Calculations on monoclinic Mo$_{3}$S$_{2}$SeTe$_{3}$ (space group Cm) (external pressure of 4 GPa) with r2SCAN+D3(BJ) yield a longest Mo bond length in the first coordination shell of 2.708 angstrom and a relative volume change of -7.196 %.